Computed values

With MACE-MPA-0 (machine-learned potential), we obtain for CsAuI2Cl (I4/mmm) a cell volume (20 atoms) of 842.5 Å³.
With r2SCAN+rVV10, we obtain for trigonal Ag2PtMoTe6 (P3m1) a unit-cell volume (10 atoms) of 267.2 Å³.
With r2SCAN, we obtain for L10 NiPd a unit cell volume (2 atoms) of 25.80 Å³.
Calculations on Co (Im-3m) with SevenNet-0 (machine-learned potential) yield a cell volume V (2 atoms) of 21.83 Å³.
With r2SCAN, we obtain for Sr2Gd2O5 (Pbam) a unit cell volume of 575.6 Å³ and a number of formula units Z of 4.
Calculations on monoclinic CuMnS4 (P21/c) with r2SCAN yield a unit cell volume of 205.8 Å³ and a number of atoms in the cell of 12.
Calculations on cubic Cd3PbSe4 (Pm-3m) with PBE yield a conventional cell volume (Z = 1) of 202.0 Å³.
Calculations on cubic ScTe (scandium monotelluride) (Fm-3m) with LDA+SOC yield a volume of the unit cell (Z = 4) of 189.6 Å³.
With r2SCAN+rVV10, we obtain for rhombohedral Tb7MnBr12 (R-3) a unit cell volume (hexagonal axes, 60 atoms) of 1844 Å³.
Calculations on Cs3SbF6 (R3) with HSE06 yield a volume of the unit cell (hexagonal axes, 30 atoms) of 728.1 Å³ and a volume per atom of 24.27 Å³.
With optPBE-vdW, we obtain for orthorhombic Ti2AlSiGe (Imm2) a unit cell volume (10 atoms) of 158.6 Å³.
Calculations on HfTiTl4Al6 (I-42m) with HSE06 yield a cell volume of 497.7 Å³, a number of atoms in the cell of 24 and a volume per atom of 20.74 Å³.
Calculations on tetragonal ZrGa3 (I4/mmm) with PBEsol yield a volume of the conventional unit cell (8 atoms) of 134.8 Å³.
Calculations on monoclinic CaMgY2O8 (Cm) with r2SCAN yield a conventional cell volume of 307.5 Å³ and a number of atoms in the cell of 24.
With r2SCAN, we obtain for rhombohedral Hf3Zr5N8 (R-3m) a volume of the unit cell (hexagonal axes, 48 atoms) of 570.2 Å³ and a volume per atom of 11.88 Å³.
Calculations on monoclinic Co3Ni4Fe (P2/m) with EAM (force field) yield a unit cell volume (Z = 1) of 88.52 Å³.